Computed values

Mg2CoZn2Cu (C2/m, No. 12)
functional: r²SCAN+rVV10
cell volume V: 171.0 Å³
number of atoms in the cell: 12

PbGe11Si2 (R3m)
functional: DFT (PBEsol)
cell volume V (hexagonal axes): 987.3 Å³
number of atoms in the cell: 42
volume per atom: 23.51 Å³

LiMnGaF6 (P321, No. 150)
functional: PBE+U
cell volume V: 321.6 Å³
number of atoms in the cell: 27
volume per atom: 11.91 Å³

Cd3Zn2S5 (Cm, No. 8)
functional: DFT (PBEsol)
cell volume V: 447.9 Å³
number of formula units Z: 2

Ba2FeCl6 (P2_1/c, No. 14)
functional: r²SCAN+U+rVV10
cell volume V (Z = 2): 489.8 Å³

SrCdS2O8 (Amm2, No. 38)
functional: SevenNet-l3i5 (machine-learned potential)
cell volume V: 335.3 Å³
number of atoms in the cell: 24

Zn2NiTa2O8 (C2/c, No. 15)
functional: r²SCAN+U
cell volume V (Z = 4): 576.2 Å³

Ni3Zn3GaSb (Amm2, No. 38)
functional: DFT (LDA)
cell volume V: 210.4 Å³
number of atoms in the cell: 16

Mn2Co3Pt3 (P-4m2)
functional: DFT (PBE)
cell volume V (Z = 1): 106.3 Å³

Nb2FeIr2CoAl2 (P-4m2, No. 115)
functional: DFT (PBEsol)
cell volume V (Z = 1): 112.2 Å³

TaIrAuNi (I-4m2, No. 119)
functional: hybrid DFT (HSE06)
cell volume V: 116.6 Å³
number of atoms in the cell: 8
volume per atom: 14.58 Å³

Na2Pt4SeS5 (Cm, No. 8)
functional: DFT (r2SCAN)
cell volume V: 502.7 Å³
number of atoms in the cell: 24

RhCo (P-3m1)
functional: PW91
cell volume V (Z = 3): 76.27 Å³

Nb3Te4 (P6_3/m, No. 176)
functional: DFT (PBE)
cell volume V: 370.8 Å³
number of atoms in the cell: 14

MnRu2Al (R-3m, No. 166)
functional: DFT (PBEsol)
cell volume V (hexagonal axes, 12 atoms): 154.1 Å³
volume per atom: 12.84 Å³

Na10GdSn12 (I-43m, No. 217)
functional: PBE+U
cell volume V: 1440 Å³
number of atoms in the cell: 46